Computed values

1. La5CuGe3 (#193): DFT-r2SCAN max. atomic moment 0.31 Bohr magnetons, spontaneous magnetization 0.08 T, absolute DOS spin polarization at E_F 62 %, ferromagnetic stabilization energy relative to the lowest competing magnetic order 14 meV per magnetic atom
2. LiAgCl2 (#123): DFT-r2SCAN crystallographic density D_x 3.87 g/cc, formation energy with respect to competing phases 37 meV/atom, cohesive energy (E_coh) 3.08 eV per atom